Simulation summary

| formula | space group | theory | result |
|---|---|---|---|
| Sb(0001) on CoSi2(110) (fluorite structure) | - | r2SCAN+rVV10 | work of separation W_sep 1.28 J m⁻²; contact angle 0 degrees; interfacial separation 2.17 Å |
| La3Sn2O | Pnma | DFT (r2SCAN) | second-order elastic constant C44 22.6 GPa; second-order elastic constant C55 30.9 GPa; second-order elastic constant C66 36.5 GPa |